BiPtTe (Pmn2₁) was studied in r2SCAN+rVV10, where its DOS(EF) equals 0.51 per eV per atom.
MnZn₆ (Fm3̄m) was studied in r²SCAN, where its DOS(EF) equals 0.19 per eV per atom.
Within r²SCAN, MnAu3Zn4 (I4/mmm) is found to have a DOS(EF) of 0.22 per eV per atom.
BaPdSn₂Si (I4mm) was studied in r²SCAN, where its DOS(EF) equals 0.32 per eV per atom.
Within r²SCAN, Sc2Pd3Ga2 (C2/m) is found to have a DOS(EF) of 0.50 per eV per atom.
Within r²SCAN, Y12Mn5C15 (P-62m) is found to have a DOS(EF) of 0.32 per eV per atom.
Pd₅Al₂Si (Pbam) was studied in r²SCAN, where its DOS(EF) equals 0.35 per eV per atom.
Within r2SCAN+rVV10, La₆IrSe₅ (C2/m) is found to have a DOS(EF) of 0.57 per eV per atom.
Within r²SCAN, HfOsGe (P6̄2m) is found to have a DOS(EF) of 0.39 per eV per atom.
Y₂Ni₃Si₅ (Ibam) was studied in r²SCAN, where its DOS(EF) equals 0.25 per eV per atom.
Ca₃Mg₂Sn₄ (C2/m) was studied in r²SCAN, where its DOS(EF) equals 0.21 per eV per atom.
Within r²SCAN, La₈InGa₂ (C2/m) is found to have a DOS(EF) of 0.84 per eV per atom.
Within r²SCAN, Mg₄Rh₂In₃ (C2/m) is found to have a DOS(EF) of 0.43 per eV per atom.
Within r²SCAN, Ca2RhC2 (P-3m1) is found to have a DOS(EF) of 0.37 per eV per atom.
Within r²SCAN, Sc2CoSn2 (I41/amd) is found to have a DOS(EF) of 0.31 per eV per atom.
BaPt₂Ga (P6₃/mmc) was studied in r²SCAN, where its DOS(EF) equals 0.39 per eV per atom.
BaIr₂Zn₂ (I4/mmm) was studied in r²SCAN, where its DOS(EF) equals 0.20 per eV per atom.
Within r2SCAN+rVV10, Ni2PtSe6 (C2/m) is found to have a DOS(EF) of 0.43 per eV per atom.
Within r²SCAN, Sc₃Rh₂Si₄ (Pnma) is found to have a DOS(EF) of 0.40 per eV per atom.
Sc₄Bi₂AsSe (P2/m) was studied in r²SCAN, where its DOS(EF) equals 0.35 per eV per atom.
Within r²SCAN, V4Ru5Ir (C2/m) is found to have a DOS(EF) of 0.65 per eV per atom.
Within r²SCAN, Cu₈As₂P (Immm) is found to have a DOS(EF) of 0.23 per eV per atom.
Within r²SCAN, Au₂AsP₂ (C2/m) is found to have a DOS(EF) of 0.010 per eV per atom.
ZrRhCu (Imm2) was studied in r²SCAN, where its DOS(EF) equals 0.39 per eV per atom.
Within r²SCAN, V₅B₂P (I4/mcm) is found to have a DOS(EF) of 0.26 per eV per atom.
Within r²SCAN, Mg₄VPd₁₅ (P4/mmm) is found to have a DOS(EF) of 0.89 per eV per atom.
Within r2SCAN+rVV10, Ta₃WS₈ (Imm2) is found to have a DOS(EF) of 0.21 per eV per atom.
Within r²SCAN, RhZn2Ge (P63/mmc) is found to have a DOS(EF) of 0.19 per eV per atom.
Within r²SCAN, La₃Cu₂Al₃ (Cmcm) is found to have a DOS(EF) of 0.61 per eV per atom.
K₃CaCr₂Cl₉ (P3̄m1) was studied in r2SCAN+U+rVV10, where its DOS(EF) equals 0.057 per eV per atom.
Within r²SCAN, V₅RhPt₄ (P4/mmm) is found to have a DOS(EF) of 0.63 per eV per atom.
Ba₂Mg₄GaSi₃ (P4̄m2) was studied in r²SCAN, where its DOS(EF) equals 0.44 per eV per atom.